r2SCAN+rVV10 with HSE06 band edges predicts that trigonal Sc₂C(101̄0) deposited on anti-Ruddlesden–Popper Ca₄Bi₂O(001) (remark: this method failed a lab check: a barrier's change between two metals on one substrate) has a barrier height ΦBn of 0.28 eV and a barrier height ΦBp of 0.65 eV. r2SCAN with hybrid band edges predicts that the a-La₀.₈Mg₀.₂O₁.₀₂N₀.₂₅/GaN interface (remark: a learned potential made the glass; this method failed a lab check: barrier for electrons) has a conduction band lineup (La₀.₈Mg₀.₂O₁.₀₂N₀.₂₅ measured from GaN) of 0.914 eV. r2SCAN with hybrid band edges predicts that amorphous Zr0.8Mg0.2O1.8 on 4H-SiC (remark: a learned potential made the glass; this method failed a lab check: barrier for electrons) has a conduction band lineup (Zr₀.₈Mg₀.₂O₁.₈ measured from 4H-SiC) of 0.545 eV. r2SCAN+rVV10 with HSE06 band edges predicts that CsCl-type PrCd(100) deposited on rock-salt KF(100) (remark: this method failed a lab check: a barrier's change between two metals on one substrate; 4f levels left out) has a barrier height ΦBn of 0.438 eV and a barrier height ΦBp of 7.96 eV. r2SCAN+rVV10 with HSE06 band edges predicts that rhombohedral Ti₂O₃(112̄0) deposited on trigonal Te(101̄0) (remark: this method failed a lab check: a barrier's change between two metals on one substrate) has a barrier height ΦBn of 0.26 eV and a barrier height ΦBp of 0.16 eV. r2SCAN with hybrid band edges gives the a-Y₀.₇P₀.₃O₁.₈/GaN interface (remark: a learned potential made the glass; this method failed a lab check: barrier for electrons) a conduction band lineup (Y₀.₇P₀.₃O₁.₈ measured from GaN) of 2.725 eV. r2SCAN+rVV10 with HSE06 band edges gives the 1L phosphorene/Ti₂CCl₂ interface (remark: this method failed a lab check: a barrier's change between two contacts, against spectra) a barrier height ΦBn of 0.815 eV and a barrier height ΦBp of 0.702 eV. r2SCAN+rVV10 with HSE06 band edges predicts that trigonal Ta₂C(011̄1) deposited on orthorhombic Sn₂S₃(001) (remark: this method failed a lab check: a barrier's change between two metals on one substrate) has a barrier height ΦBn of 0.77 eV and a barrier height ΦBp of 0.46 eV. r2SCAN+rVV10 with HSE06 band edges predicts that trigonal SiTe₂(0001) deposited on monoclinic In₂Ge₂O₇(010) (remark: this method failed a lab check: a barrier's change between two metals on one substrate) has a barrier height ΦBn of 1.34 eV and a barrier height ΦBp of 2.54 eV. r2SCAN+rVV10 with HSE06 band edges predicts that Ni(001) on Hf-ended SrHfO3(101) (orthorhombic perovskite structure) has a barrier height ΦBn of 2.29 eV. r2SCAN with HSE06 band edges predicts that InP(001) covered by Re (remark: this method failed a lab check: a barrier's change between two contacts on one III–V crystal; this method failed a lab check: a barrier's change between two nitrides or other such compounds on Si or Ge) has a barrier height ΦBn of 0.33 eV and a barrier height ΦBp of 1.00 eV. r2SCAN+rVV10 with HSE06 band edges gives monoclinic Ni₅Ge₃(100) deposited on cubic GaN(100) (remark: this method failed a lab check: a barrier's change between two metals on one substrate) a barrier height ΦBn of 1.00 eV and a barrier height ΦBp of 2.00 eV. r2SCAN+rVV10 with HSE06 band edges gives hexagonal TaSi₂(0001) deposited on monoclinic Te₂O₅(101̄) (remark: this method failed a lab check: a barrier's change between two metals on one substrate) a barrier height ΦBn of 0.06 eV and a barrier height ΦBp of 3.27 eV. r2SCAN+rVV10 with HSE06 band edges predicts that cubic NiAl(110) deposited on tetragonal BaSrTi₂O₆(100) [perovskite (110)] (remark: this method failed a lab check: a barrier's change between two metals on one substrate) has a barrier height ΦBn of 0.08 eV and a barrier height ΦBp of 3.22 eV. r2SCAN with HSE06 band edges gives Si(110) covered by PtBi (remark: this method failed its lab check) a barrier height ΦBn of 0.63 eV and a barrier height ΦBp of 0.49 eV. r2SCAN+rVV10 with HSE06 band edges predicts that fluorite-type NiSi₂(111) deposited on trigonal Ge₂Sb₂Te₅(0001) (remark: this method failed a lab check: a barrier's change between two metals on one substrate) has a barrier height ΦBn of -0.07 eV and a barrier height ΦBp of 0.40 eV. r2SCAN+rVV10 with HSE06 band edges predicts that cubic HfN(100) deposited on rhombohedral KTbS₂(101̄1) (remark: this method failed a lab check: a barrier's change between two metals on one substrate; 4f levels left out) has a barrier height ΦBn of 0.28 eV and a barrier height ΦBp of 2.86 eV. r2SCAN+rVV10 with HSE06 band edges predicts that an Ag(111) coating on Li-terminated LiAlO₂(101) has a barrier height ΦBn of 3.21 eV. r2SCAN with HSE06 band edges gives 3C-SiC(001) covered by NbPt₂ (remark: this method failed its lab check) a barrier height ΦBn of 0.63 eV and a barrier height ΦBp of 1.59 eV. r2SCAN+rVV10 with HSE06 band edges predicts that an Ir(001) coating on NaCl(110) has a barrier height ΦBn of 2.78 eV. r2SCAN+rVV10 with HSE06 band edges predicts that cubic TiN(100) deposited on tetragonal Sm₂O₂Te(103) (remark: this method failed a lab check: a barrier's change between two metals on one substrate; 4f levels left out) has a barrier height ΦBn of 0.505 eV and a barrier height ΦBp of 1.52 eV. r2SCAN+rVV10 with HSE06 band edges predicts that Pm-3m YAg(110) on P-3m1 CaCd2Sb2(0001) (remark: this method failed a lab check: a barrier's change between two metals on one substrate) has a barrier height ΦBn of 0.47 eV and a barrier height ΦBp of 0.11 eV. r2SCAN+rVV10 with HSE06 band edges predicts that Fm-3m InTe(111) on R-3 MgPSe3(0001) (remark: this method failed a lab check: a barrier's change between two metals on one substrate) has a barrier height ΦBn of 0.45 eV and a barrier height ΦBp of 2.55 eV. r2SCAN with HSE06 band edges predicts that 6H-SiC(0001̄) covered by Ni₂In₃ (remark: this method failed its lab check) has a barrier height ΦBn of 1.16 eV and a barrier height ΦBp of 1.75 eV.